First-principles data

Task: estimate the PET-MAD-S 1.6 (machine-learned potential) result for WInO4 (space group No. 65) (+2% biaxial strain in the (001) plane).
Answer: strain energy 11.12 meV atom⁻¹ and mean biaxial stress (tension positive) 7.456 GPa

Q: What does r2SCAN meta-GGA give for the (11-20) facet of Co3NiCu2 (space group No. 187) (4.9 Å film)?
A: The magnetic moment per atom is 1.0 μ_B/atom.

Task: estimate the r2SCAN+rVV10 result for C12H16CoN2O8 (space group Imm2).
Answer: E above hull 151 meV atom⁻¹, cohesive energy (E_coh) 4.82 eV/atom and mass density 1.84 g/cm³

Q: What does HSE06 hybrid DFT give for Rb2SrP4O12 (space group I-4)?
A: The calculated lowest direct bandgap is 7.63 eV and the bandgap calculated with spin–orbit coupling (SOC) is 7.56 eV.

Task: estimate the r2SCAN+rVV10 result for amorphous Ta51Si35Hf14 oxide (remark: a learned potential made the glass; the cells have voids).
Answer: mean Born effective charge of hafnium 4.90 e, mean Born effective charge of oxygen -2.14 e, mean Born effective charge of silicon 3.79 e and mean Born effective charge of tantalum 5.49 e

Task: estimate the r2SCAN meta-GGA result for SrMg4AgIn2 (space group R-3m).
Answer: N(E_F) 0.27 per eV per atom

Task: estimate the HSE06 hybrid DFT result for the (001) facet of ScW (space group No. 129) (22.5 Å film).
Answer: calculated bandgap energy 0.0 eV

Q: What does r2SCAN meta-GGA give for Sm5Ir2O12 (space group C2/m) (remark: 4f levels left out)?
A: The E above hull is 0.0 meV atom⁻¹, the mass density is 8.24 g/cm³, the net magnetic moment excluding 4f moments is 0.00 μB per formula unit and the ΔH_f (incl. SOC) is -2.824 eV/atom.